Computed values

| Compound | Method | Result |
|---|---|---|
| 1L-W0.75Mo0.25S2/1L-WSe2 | HSE06 with r2SCAN's spin-orbit shift | calculated bandgap of WSe2 1.72 eV; calculated bandgap of W0.75Mo0.25S2 2.05 eV |
| arsenene on HfNI | HSE06 with r2SCAN's spin-orbit shift | calculated bandgap of HfNI 1.37 eV; calculated bandgap of arsenene 2.12 eV |